Computed values

| Compound | Space group | Functional | Remark | Total magnetic moment per formula unit [μ_B] |
|---|---|---|---|---|
| KHf$_{2}$N$_{3}$ | I4/mmm | r²SCANh | - | 0.00 |
| CoNiSb | P4/nmm | DFT-r2SCAN | - | 0.00 |
| beta-CoSn$_{3}$ | - | DFT-r2SCAN | - | 0.00 |
| GdHf$_{3}$Ti$_{8}$O$_{23}$F | P1 | r²SCANh | the magnetic order is undecided | 7.00 |
| CeMg$_{7}$NiIn | Immm | DFT-r2SCAN | - | 1.02 |
| CoCu$_{2}$Sn | P-6m2 | DFT-PBEsol | not the ground state | 1.36 |
| ZnFeCr$_{3}$AlSe$_{8}$ | R3m | DFT-HSE06 | not the ground state | 13.00 |
| RuCo3 | P-3m1 | HSEsol | another spin order may be lower | 6.03 |